First-principles data

| crystal | symmetry | method | result |
|---|---|---|---|
| SrBi2O6 | P-31m | DFT (r2SCAN) | unit cell volume (9 atoms) 144.5 Å³; volume per atom 16.05 Å³ |
| Ag2NiLa | No. 63 | DFT (r2SCAN) | unit cell volume (Z = 4) 320.2 Å³; volume per atom 20.01 Å³ |
| Ga3AlLi4Se8 | No. 119 | DFT (r2SCAN) | unit cell volume 735.5 Å³; number of formula units Z 2 |
| Cu2Pd2P | No. 37 | DFT (r2SCAN) | unit cell volume (20 atoms) 271.4 Å³ |
| TiTa2NbO8 | Immm | DFT (PBEsol) | unit cell volume 273.6 Å³; number of formula units Z 2 |
| In5SnBi3Te | P1 | MACE-MPA-0+D3(BJ) (machine-learned potential) | unit cell volume 368.9 Å³; number of atoms in the cell 10 |
| Heusler Co2TiAl | Fm-3m | PBE0 | unit cell volume (16 atoms) 202.9 Å³ |
| Zn2Zr2Sc | No. 127 | DFT (r2SCAN) | unit cell volume (10 atoms) 199.0 Å³; volume per atom 19.90 Å³ |